Simulation summary

calcium zinc nitride (CaZn2N2) (space group P-3m1), n-type carriers by HSE06 + SOC → Seebeck coefficient (1e+18 cm⁻³ doping, 600 K) -370 μV K⁻¹, Seebeck coefficient (1e+19 cm⁻³ doping, 600 K) -184 μV K⁻¹, Seebeck coefficient (1e+20 cm⁻³ doping, 600 K) -59 μV K⁻¹
CaC2 (space group I4/mmm), holes by r²SCAN + SOC → Seebeck coefficient (1e+18 cm⁻³ doping, 600 K) 729 μV K⁻¹, Seebeck coefficient (1e+19 cm⁻³ doping, 600 K) 530 μV K⁻¹, Seebeck coefficient (1e+20 cm⁻³ doping, 600 K) 333 μV K⁻¹, Seebeck coefficient (1e+21 cm⁻³ doping, 600 K) 145 μV K⁻¹
Zr3Pt4Sb4 (space group I-42m), electrons by r²SCAN + SOC (remark: The undoped crystal's own electrons and holes change the coefficient by 10 μV/K or more up to 10¹⁸ per cm³ at 900 K, and the second set's often at heavier doping and lower temperature too. Those values hang on the gap, and on giving electrons and holes the same relaxation time. HSE06 gives these bands a gap of 1.31 eV) → Seebeck coefficient (1e+18 cm⁻³ doping, 600 K) -629 μV K⁻¹, Seebeck coefficient (1e+19 cm⁻³ doping, 600 K) -433 μV K⁻¹, Seebeck coefficient (1e+20 cm⁻³ doping, 600 K) -252 μV K⁻¹, Seebeck coefficient (1e+21 cm⁻³ doping, 600 K) -119 μV K⁻¹
chalcopyrite CdSiSb2, n-type carriers by HSE06 + SOC → Seebeck coefficient (1e+18 cm⁻³ doping, 600 K) -405 μV K⁻¹, Seebeck coefficient (1e+19 cm⁻³ doping, 600 K) -268 μV K⁻¹, Seebeck coefficient (1e+20 cm⁻³ doping, 600 K) -167 μV K⁻¹, Seebeck coefficient (1e+21 cm⁻³ doping, 600 K) -71 μV K⁻¹
ZnH2C4O4 (space group C2/c), n-type carriers by r²SCAN + SOC → Seebeck coefficient (1e+18 cm⁻³ doping, 600 K) -771 μV K⁻¹, Seebeck coefficient (1e+19 cm⁻³ doping, 600 K) -572 μV K⁻¹, Seebeck coefficient (1e+20 cm⁻³ doping, 600 K) -374 μV K⁻¹, Seebeck coefficient (1e+21 cm⁻³ doping, 600 K) -176 μV K⁻¹
Ca3SeS2 (space group P-3m1), p-type transport by r²SCAN + SOC → Seebeck coefficient (1e+18 cm⁻³ doping, 600 K) 584 μV K⁻¹, Seebeck coefficient (1e+19 cm⁻³ doping, 600 K) 388 μV K⁻¹, Seebeck coefficient (1e+20 cm⁻³ doping, 600 K) 210 μV K⁻¹, Seebeck coefficient (1e+21 cm⁻³ doping, 600 K) 82 μV K⁻¹
YCu4In intermetallic (space group F-43m), p-type transport by r²SCAN + SOC (remark: The undoped crystal's own electrons and holes change the coefficient by 10 μV/K or more up to 10²⁰ per cm³ at 300 K, up to 10²¹ at 600 K and up to 10²¹ at 900 K, and the second set's often at heavier doping and lower temperature too. Those values hang on the overlap, and on giving electrons and holes the same relaxation time. r2SCAN can close a real gap. HSE06 gives these bands no gap) → Seebeck coefficient (1e+18 cm⁻³ doping, 600 K) 9 μV K⁻¹, Seebeck coefficient (1e+19 cm⁻³ doping, 600 K) 13 μV K⁻¹, Seebeck coefficient (1e+20 cm⁻³ doping, 600 K) 50 μV K⁻¹, Seebeck coefficient (1e+21 cm⁻³ doping, 600 K) 110 μV K⁻¹
Ag3SbS4 (space group Pmn21), n-type carriers by r²SCAN + SOC (remark: The undoped crystal's own electrons and holes change the coefficient by 10 μV/K or more up to 10¹⁸ per cm³ at 900 K, and the second set's often at heavier doping and lower temperature too. Those values hang on the gap, and on giving electrons and holes the same relaxation time. r2SCAN usually makes a gap too narrow. HSE06 gives these bands a gap of 1.20 eV) → Seebeck coefficient (1e+18 cm⁻³ doping, 600 K) -328 μV K⁻¹, Seebeck coefficient (1e+19 cm⁻³ doping, 600 K) -159 μV K⁻¹, Seebeck coefficient (1e+20 cm⁻³ doping, 600 K) -57 μV K⁻¹
fergusonite thulium niobate, p-type transport by r²SCAN + SOC → Seebeck coefficient (1e+18 cm⁻³ doping, 600 K) 748 μV K⁻¹, Seebeck coefficient (1e+19 cm⁻³ doping, 600 K) 550 μV K⁻¹, Seebeck coefficient (1e+20 cm⁻³ doping, 600 K) 354 μV K⁻¹, Seebeck coefficient (1e+21 cm⁻³ doping, 600 K) 178 μV K⁻¹
Bi3InSe6 (space group R3m), electrons by HSE06 + SOC → Seebeck coefficient (1e+18 cm⁻³ doping, 600 K) -263 μV K⁻¹, Seebeck coefficient (1e+19 cm⁻³ doping, 600 K) -194 μV K⁻¹, Seebeck coefficient (1e+20 cm⁻³ doping, 600 K) -52 μV K⁻¹
BiTaO4 (space group P-1), holes by HSE06 + SOC → Seebeck coefficient (1e+18 cm⁻³ doping, 600 K) 663 μV K⁻¹, Seebeck coefficient (1e+19 cm⁻³ doping, 600 K) 464 μV K⁻¹, Seebeck coefficient (1e+20 cm⁻³ doping, 600 K) 267 μV K⁻¹, Seebeck coefficient (1e+21 cm⁻³ doping, 600 K) 86 μV K⁻¹
Al3BN4 (space group Cm), p-type transport by HSE06 + SOC → Seebeck coefficient (1e+18 cm⁻³ doping, 600 K) 707 μV K⁻¹, Seebeck coefficient (1e+19 cm⁻³ doping, 600 K) 509 μV K⁻¹, Seebeck coefficient (1e+20 cm⁻³ doping, 600 K) 317 μV K⁻¹, Seebeck coefficient (1e+21 cm⁻³ doping, 600 K) 157 μV K⁻¹